Calculated properties

| Crystal | Symmetry | Theory | Remark | Result |
|---|---|---|---|---|
| trigonal GeSiC | No. 164 | r2SCAN+rVV10 | - | conventional cell volume (6 atoms) 88.60 Å³; volume per atom 14.77 Å³ |
| rock-salt TiC | Fm-3m | PBEsol | - | unit cell volume 79.13 Å³; number of formula units Z 4; volume per atom 9.891 Å³ |
| orthorhombic Mg3ZnF8 | No. 71 | SevenNet-l3i5 (machine-learned potential) | - | unit cell volume 553.9 Å³; number of formula units Z 4 |
| Heusler Fe2VSi | - | r2SCAN | - | unit-cell volume 178.4 Å³; number of atoms in the cell 16 |
| orthorhombic Sc3InGaN5 | No. 44 | HSE06 | - | volume of the unit cell 223.6 Å³; number of formula units Z 2; volume per atom 11.18 Å³ |
| tetragonal HfTiMoZn | No. 99 | r2SCAN+SOC | - | cell volume 67.77 Å³; number of atoms in the cell 4 |
| orthorhombic HfSe2 | No. 29 | r2SCAN | - | cell volume V (12 atoms) 273.3 Å³ |
| tetragonal Sr4Mn4SnGe3 | No. 107 | HSE06 | not the ground state; doubtful | unit cell volume 632.5 Å³; number of formula units Z 2; volume per atom 26.35 Å³ |
| NaBH4 | P42/nmc | PBEsol | - | cell volume (12 atoms) 105.8 Å³ |
| orthorhombic Ba3ZrTi2O9 | No. 38 | PBEsol | - | unit-cell volume (30 atoms) 404.8 Å³ |
| monoclinic La3HF2Cl6 | No. 8 | BLYP+D3 | - | unit cell volume (24 atoms) 567.4 Å³ |
| scheelite LuVO4 | - | r2SCAN | - | cell volume V 271.5 Å³; number of formula units Z 4 |